| compound | symmetry | method | result |
|---|---|---|---|
| half-Heusler TiIrAs | F-43m | r²SCAN-L | volume of the unit cell 208.4 Å³; number of formula units Z 4 |
| monoclinic PtAu3 | No. 12 | SG4 | volume of the unit cell (Z = 2) 131.0 Å³ |